## KPt2S3 (R-3m, No. 166), Se dopant on a S site, growth conditions most conducive to defect formation
r2SCAN with HSE06 band edges results
E_form (EF at midgap): 0.06 eV

## largely disordered Sc3Ni gate electrode on a-HfO2, with 4.5 interfacial O atoms per nm²
r2SCAN with HSE06 band edges results
remark: a learned potential made the glass; doubtful
barrier height ΦBp: 4.555 eV

## Zn4Se3S (I-42m)
DFT-r2SCAN results
mass density: 5.03 g/cc
E_hull (compound itself excluded from the hull): 5 meV atom⁻¹

## GaMgYZn (F-43m, No. 216)
DFT-r2SCAN results
mean atomic volume: 20.0 A^3/atom

## LaNi2Al5 (Immm), (100) surface, ending in LaNi2Al5 over LaNi2Al5
DFT-r2SCAN results
Ni surface-atom displacement along the outward normal, referenced to the slab center: -0.12 Å
La surface-atom displacement along the outward normal, referenced to the slab center: -0.01 Å
Al surface-atom displacement along the outward normal, referenced to the slab center: 0.01 Å

## AsIr2LaSi (I4mm, No. 107)
WC results
density of states within about 0.4 eV of the Fermi energy: 0.425 states/eV per atom

## rutile germanium dioxide (P4_2/mnm, No. 136), N dopant on an O site paired with a missing O atom
PBE0 results
(2+/+) thermodynamic transition level above the valence band edge: 1.64 eV
(+/-) thermodynamic transition level above the valence band edge: 3.54 eV

## AlGaS4Zn (I-4, No. 82)
DFT-r2SCAN results
stiffness matrix element C11: 73.9 GPa
stiffness matrix element C12: 35.5 GPa
stiffness matrix element C13: 40.6 GPa
stiffness matrix element C33: 81.8 GPa
stiffness matrix element C44: 44.5 GPa
stiffness matrix element C66: 43.6 GPa

## NASICON-type O12P3RbTi2
r2SCAN shifted to the HSE06 gap results
ordinary index no at 589 nm (E ⊥ c): 1.86
nc(589 nm): 1.90

## (100) CuLuO3 surface (Pnma, No. 62), 12.2 Å thick film
MACE-MPA-0 (machine-learned potential) results
surface energy: 0.86 J m⁻²

## Cu8HfIn3 (Cm, No. 8), Ag dopant on an In site (next to 12 Cu, 3 Hf and 1 In), 1/9 substitution
PET-OMAD-S (machine-learned potential) results
substitution energy: -0.12 eV

## InO6RhSb (P-31c, No. 163)
DFT-r2SCAN results
electric field gradient Vzz at In: -0.91 ×10²¹ V/m²
asymmetry parameter of the electric field gradient at In: 0.00
magnitude of the In quadrupole coupling constant: 16.9 MHz
maximum indium nuclear quadrupole resonance (NQR) frequency: 2.82 MHz
electric field gradient Vzz at Rh: 9.64 ×10²¹ V/m²
asymmetry parameter of the electric field gradient at Rh: 0.00